Calculated properties

EAM (force field) predicts that intermetallic Fe3Ni in Cmmm, orthorhombic has a unit-cell volume of 93.28 Å³ and a number of formula units Z of 2. PET-OMat-S (machine-learned potential) gives GeRu3SiZn in I4/mmm, tetragonal a unit-cell volume (Z = 4) of 323.8 Å³. LDA predicts that intermetallic YIrAl in P-62m, hexagonal has a unit-cell volume (9 atoms) of 164.3 Å³ and a volume per atom of 18.25 Å³. r2SCANh predicts that As2O7Sn in P2_12_12_1, orthorhombic has a unit-cell volume (Z = 4) of 609.2 Å³.